Calculated properties

PdAu2 [#12], uniaxial strain ε = -2.4% along [010] / MACE-MPA-0 (machine-learned potential) / strain energy Es 1.918 meV/atom / axial stress under uniaxial loading (tensile positive) -1.422 GPa
La3YLu2O9 [#156], uniaxial strain ε = +0.5% along [0001] / MACE-MPA-0 (machine-learned potential) / strain energy Es 0.127 meV/atom / axial stress under uniaxial loading (tensile positive) 0.552 GPa
Cd2HgZnTe4 [#8], [001], [010] shear strain component = +3% / Stillinger-Weber (force field) / strain energy Es 1.768 meV/atom / τ 0.575 GPa
In6AlSb7 [#160], uniaxial strain ε = -1.5% along [1-100] / SevenNet-0 (machine-learned potential) / strain energy Es 0.904 meV/atom / axial stress under uniaxial loading (tensile positive) -0.536 GPa
Cd3HgZn2Te6 [#8], +1% isotropic strain within the (100) plane / PET-MAD-S 1.6 (machine-learned potential) / strain energy Es 0.907 meV/atom / average of the two in-plane principal stresses (tension taken as positive) 0.431 GPa
disilicon dinitride oxide [#36], under biaxial strain of +1.6% in the (100) plane, other dimensions fixed / DFT (PBEsol) / strain energy Es 5.978 meV/atom / average of the two in-plane principal stresses (tension taken as positive) 5.028 GPa
MnTiVO4 [#8], under biaxial strain of +1.6% in the (010) plane, other dimensions fixed / MACE-MPA-0 (machine-learned potential) / strain energy Es 5.635 meV/atom / average of the two in-plane principal stresses (tension taken as positive) 4.838 GPa
TiNi2Pt [#123], -1.5% isotropic strain within the (001) plane / PET-MAD-S 1.6 (machine-learned potential) / strain energy Es 6.190 meV/atom / average of the two in-plane principal stresses (tension taken as positive) -5.324 GPa
Fe4Co2PdNi [#99], [110] axis strained by +2%, remaining dimensions unchanged / MACE-MPA-0 (machine-learned potential) (remark: doubtful: it relaxed to a cell whose proportions differ from the given one's by over 8%) / strain energy Es 4.187 meV/atom / axial stress under uniaxial loading (tensile positive) 5.368 GPa
MgHgS2 [Cm], +2% biaxial strain in the (001) plane, other dimensions held / PET-OMat-S (machine-learned potential) / strain energy Es 7.017 meV/atom / average of the two in-plane principal stresses (tension taken as positive) 2.158 GPa
Zr4Si2CN [P-3m1], -2.25% biaxial strain in the (0001) plane / MACE-MPA-0 (machine-learned potential) / strain energy Es 13.49 meV/atom / average of the two in-plane principal stresses (tension taken as positive) -5.868 GPa
Ba3Ti2O7 [#44], -2% isotropic strain within the (010) plane / SG4 / strain energy Es 9.065 meV/atom / average of the two in-plane principal stresses (tension taken as positive) -5.446 GPa
CuAg2C3N3S3 [#8], +3.6% isotropic strain within the (001) plane / PET-OMAD-S (machine-learned potential) / strain energy Es 7.757 meV/atom / average of the two in-plane principal stresses (tension taken as positive) 1.638 GPa
Ba2CdB2O6 [#12], uniaxial strain ε = +1% along [010] / DFT-LDA / strain energy Es 0.712 meV/atom / axial stress under uniaxial loading (tensile positive) 1.751 GPa
BaPdO3 [#186], uniaxial strain ε = +2.4% along [11-20] / BLYP / strain energy Es 2.383 meV/atom / axial stress under uniaxial loading (tensile positive) 1.905 GPa
WPd2Ag [P4/mmm], -0.75% biaxial strain in the (001) plane / MACE-MPA-0 (machine-learned potential) / strain energy Es 1.477 meV/atom / average of the two in-plane principal stresses (tension taken as positive) -1.992 GPa
dilithium oxide [#136], -2.4% isotropic strain within the (110) plane / rigid-ion Morse (force field) / strain energy Es 10.57 meV/atom / average of the two in-plane principal stresses (tension taken as positive) -7.582 GPa
Na3GaI4 [I4/mmm], -1.5% uniaxial strain along [110] / AM05 / strain energy Es 0.441 meV/atom / axial stress under uniaxial loading (tensile positive) -0.276 GPa
Pd3Si2 [#166], -1.2% isotropic strain within the (0001) plane / DFT (PBEsol) (remark: doubtful) / strain energy Es 3.510 meV/atom
SrCaN4 [#5], uniaxial strain ε = +1% along [010] / MACE-MPA-0 (machine-learned potential) / strain energy Es 0.216 meV/atom / axial stress under uniaxial loading (tensile positive) 0.438 GPa
AlB4N5 [#82], uniaxial strain ε = -3% along [001] / PET-MAD-S 1.6 (machine-learned potential) / strain energy Es 9.793 meV/atom / axial stress under uniaxial loading (tensile positive) -15.52 GPa
tetragonal barium dioxide, -1.5% isotropic strain within the (110) plane / DFT (PBEsol) / strain energy Es 4.489 meV/atom / average of the two in-plane principal stresses (tension taken as positive) -2.788 GPa
Rb2I2BrCl [#8], [001], [010] shear strain component = +1.12% / DFT (PBEsol) / strain energy Es 0.141 meV/atom / τ 0.097 GPa
Sr2Ru4Si2AsP [Amm2], -2% uniaxial strain along [010] / MACE-MPA-0 (machine-learned potential) / strain energy Es 5.436 meV/atom / axial stress under uniaxial loading (tensile positive) -4.696 GPa